Simulation summary

r2SCAN+rVV10 gives Cs<sub>2</sub>PdAt<sub>2</sub>Cl<sub>4</sub> (I4/mmm) a splitting of the top two valence bands of 0.00 eV.
PBEsol+D3 gives the PbFCl-type BaFI(100) surface (11.5 Å thick film) a surface energy of 0.5 J m⁻².
DFT-HSE06 gives a silicon-on-boron substitution (Si<sub>B</sub>) in Sr<sub>3</sub>B<sub>6</sub>O<sub>11</sub>F<sub>2</sub> (P2<sub>1</sub>) (at (0.1, 0.86, 0.94), Wyckoff 2a) a (+/-) CTL above the VBM of 5.13 eV and a (+/-) CTL below the CBM of 2.12 eV.
DFT-HSE06 gives Ca2RhAgN (P4/mmm) a lowest optical phonon frequency at Γ (imaginary shown as negative) of 44.68 1/cm.
DFT-PBEsol predicts that Y<sub>2</sub>Si<sub>7</sub>O<sub>2</sub> (R-3m) has a total magnetic moment per atom of 0.0 μB/atom.
WC predicts that BaCa2MgO (P4/mmm) has a lowest optical phonon frequency at Γ (imaginary shown as negative) of 95.02 1/cm.
DFT-r2SCAN gives Hf<sub>2</sub>ZrNbN<sub>4</sub> (P2/m) (remark: metallic, and in good metals electrons carry most of the heat) a bulk/shear modulus ratio of 1.72, a speed of longitudinal sound waves of 6.78 km s⁻¹, a shear-wave speed c<sub>s</sub> of 3.88 km s⁻¹, an average sound velocity of 4.31 km s⁻¹, a Debye characteristic temperature of 569 K and a κ<sub>min</sub> of 1.6 W m-1 K-1.
DFT-r2SCAN gives MnNi<sub>2</sub>Pt (P4/mmm) an absorption cross section per unit volume of a small sphere in water from 400 to 700 nm of 11 μm²/μm³ and an absorption cross section per unit volume of a small sphere in water from 700 to 1350 nm of 5.4 μm²/μm³.
r2SCAN+rVV10 predicts that CsPuSiS4 (P-1) has a V/N of 27 Å³ per atom.
OFR2 gives BaAuSn (P-6m2) a mean density of states in a window of roughly ±0.2 eV centred on E<sub>F</sub> of 0.619 states/eV per atom and a ⟨v<sub>F</sub>⟩ of 4.504 10⁵ m/s.
DFT-r2SCAN predicts that neutral indium on the arsenic site (In<sub>As</sub>) (site 3 of 5) in In<sub>7</sub>AlAs<sub>5</sub>Sb<sub>3</sub> (Pm) (calculated in a cell of 32 atoms) has an average outward breathing displacement of the defect's nearest neighbours of 0.119 Å and a largest displacement magnitude among host-lattice atoms of 0.156 Å.
DFT-r2SCAN gives Ti<sub>3</sub>VN<sub>4</sub> (Cmmm) a slope of ln(magnetic moment) vs. ln(volume) of 1.68 and a hydrostatic bulk modulus of 282 GPa.
DFT-r2SCAN gives HfAg<sub>2</sub>Zn (Fm-3m) an elastic stiffness C11 of 133 GPa, an elastic stiffness C12 of 125 GPa and an elastic stiffness C44 of 64.1 GPa.
r2SCAN+rVV10 predicts that AgHIBr (R3m) has a nearest-neighbour bond length d(H–Br) of 1.49 Å, a nearest-neighbour bond length d(H–I) of 2.32 Å and a nearest-neighbour bond length d(Ag–I) of 2.83 Å.
DFT-r2SCAN predicts that CaLaIr2Ga (Imm2) has a nearest-neighbour bond length d(Ir–Ga) of 2.55 Å, a nearest-neighbour bond length d(La–Ir) of 3.02 Å and a nearest-neighbour bond length d(Ca–Ir) of 3.06 Å.
r2SCAN+rVV10 predicts that PbN2S2 (P212121) has a theoretical minimum vertical band gap in the presence of SOC of 1.22 eV.
DFT-HSE06 gives La<sub>2</sub>Pd (R-3m) (remark: doubtful: it includes the strain energy of another functional's geometry) a ΔE<sub>f</sub> of -0.5 eV per atom.
DFT-HSE06 predicts that ZnSnSb2 (I-42d) has a V/N of 32 Å³ per atom.
DFT-r2SCAN gives ScIn4N5 (P3m1) a ΔE<sub>f</sub> of -0.5 eV per atom.
DFT-r2SCAN gives CdGa<sub>2</sub>PbAs<sub>4</sub> (I-42m) a lowest optical phonon frequency at Γ (imaginary shown as negative) of 54.62 1/cm.
r2SCAN+rVV10 predicts that a Fm-3m ScSb (100)/Fm-3m CrN (100) stack (remark: this method failed a lab check: work of separation) has a separation work of 1.47 J m⁻².
DFT-r2SCAN gives a neutral iron-site vacancy (V<sub>Fe</sub>) (site 1 of 5) in strontium hexaferrite (SrFe<sub>12</sub>O<sub>19</sub>) (64-atom supercell, elemental reference states) (remark: doubtful) a formation enthalpy of 3.8 eV.
r2SCAN+SOC predicts that mobile electrons in CaZn(SO<sub>4</sub>)<sub>2</sub> (C2/m) has an absolute Seebeck coefficient S(T = 600 K) at doping level N = 1e+18 cm⁻³ of -507 uV/K, an absolute Seebeck coefficient S(T = 600 K) at doping level N = 1e+19 cm⁻³ of -311 uV/K and an absolute Seebeck coefficient S(T = 600 K) at doping level N = 1e+20 cm⁻³ of -134 uV/K.
DFT-HSE06 gives a boron-on-gallium substitution (B<sub>Ga</sub>) (site 2 of 2) in hexagonal Ga<sub>2</sub>S<sub>3</sub> (P6<sub>1</sub>) (substituted fraction x = 1/12) an a of 6.434 Å, a cell parameter along the c axis of 17.97 Å, a mean distance between the dopant and its 4 nearest neighbours of 1.957 Å and a lattice volume change on a per-atom basis of -3.719 %.